Calculated properties

Crystal, Space group, Theory, Result
"Ca₀.₅Ba₀.₅HfO₃/SrSnO₃, strained to SrZrO₃ (001)", -, a dielectric-dependent hybrid with spin–orbit coupling, valence band step from SrSnO3 to Ca0.5Ba0.5HfO3 0.104 eV; calculated band gap Eg of Ca0.5Ba0.5HfO3 6.07 eV; calculated band gap Eg of SrSnO₃ 4.02 eV
Al₂PtLa, Cmcm, DFT-r2SCAN, La 5d partial density of states at the Fermi level per eV per La atom 0.66; La 4f partial density of states at the Fermi level per eV per La atom 0.061; Pt 5d partial density of states at the Fermi level per eV per Pt atom 0.14; Al 3p partial density of states at the Fermi level per eV per Al atom 0.30
SrCuZnSi2, I-4m2, DFT-r2SCAN, Sr 4d partial density of states at the Fermi level per eV per Sr atom 0.28; Cu 3d partial density of states at the Fermi level per eV per Cu atom 0.10; Zn 3d partial density of states at the Fermi level per eV per Zn atom 0.013; Si 3p partial density of states at the Fermi level per eV per Si atom 0.31
Ta₂ScS₄, Imm2, DFT-r2SCAN, incompressibility 109 GPa